formula, space group, case, theory, "⟨κl⟩ (300 K, BTE, HSE06, one element assigned a different mass) [W m-1 K-1]", "κL along the highest-κL direction with one element's mass modified (BTE, HSE06, 300 K) [W m-1 K-1]", HSE06 Boltzmann-transport lattice thermal conductivity κl along the poorest-conducting direction at 300 K after mass substitution on one element [W m-1 K-1], "lattice thermal conductivity anisotropy ratio κ_max/κ_min at 300 K (BTE, HSE06, one element's mass changed)", "average κL without isotope scattering at 300 K (HSE06 BTE, one element's mass modified) [W m-1 K-1]", average phonon linewidth-to-frequency ratio at 300 K from the HSE06 Boltzmann transport equation with the mass of one element altered [%]
LaLuO3, Pnma, "temperature: 300, grain: 20, mass of: Lu, mass: 27.0", "Boltzmann equation in the hybrid HSE06, with Lu's mass set to 27", 2.69, 2.90, 2.53, 1.15, 2.71, 5.17